First-principles data

Formula; Space group; Functional; Result
hexagonal ZnCsSb; P6̄m2; r2SCAN+rVV10; unit cell volume (3 atoms) 106.6 Å³
orthorhombic SnSr₂S₄; Ama2; r2SCAN+rVV10; unit cell volume (Z = 4) 748.4 Å³
tetragonal Ta₂ZrWGe₂; I4mm; r²SCAN; "unit cell volume 210.3 Å³; number of formula units Z 2"
tetragonal InRhIrHf; I4̄m2; PBEsol; "unit cell volume 131.9 Å³; number of formula units Z 2"
monoclinic Ti₃Ta₅Si₈; Cm; HSE12s+SOC; "unit cell volume 474.0 Å³; number of atoms in the cell 32"
rhombohedral Sc₂SbS; R3̄m; PBEsol; unit cell volume (hexagonal axes, Z = 3) 245.3 Å³
AgIn2Ga3S4Se4; P2; r2SCAN+D3(BJ)-ATM; unit cell volume (Z = 1) 343.3 Å³
monoclinic MoCs₄F₇; C2/m; r2SCAN+U; "unit cell volume (Z = 2) 612.7 Å³; volume per atom 25.53 Å³"
rhombohedral ordered Ga₁.₅Al₀.₅O₃; R3; LDA; unit cell volume (hexagonal axes, 30 atoms) 277.4 Å³
monoclinic Th₂₅LaBa₅P₃₂; P2/m; r²SCAN; "unit cell volume 1729 Å³; number of atoms in the cell 63"
tetragonal Ta₄PBr; P4mm; MACE-MPA-0 (machine-learned potential); "unit cell volume (Z = 1) 118.5 Å³; volume per atom 19.75 Å³"
orthorhombic Hg₂MgSe₃; Imm2; SevenNet-0 (machine-learned potential); "unit cell volume 355.0 Å³; number of formula units Z 2; volume per atom 29.58 Å³"
monoclinic ZnCd₂; C2/m; HSE06; "unit cell volume 121.6 Å³; number of atoms in the cell 6"
tetragonal ordered PbHf₀.₅Zr₀.₅O₃; P4/mmm; revPBE; unit cell volume (10 atoms) 147.9 Å³
monoclinic ordered Mg₀.₂₅Zn₀.₂₅Cd₀.₅Te; Pm; HSEsol; unit cell volume (8 atoms) 256.9 Å³
orthorhombic In₄AuPdBa₂; Amm2; r²SCAN; "unit cell volume 450.2 Å³; number of formula units Z 2; volume per atom 28.14 Å³"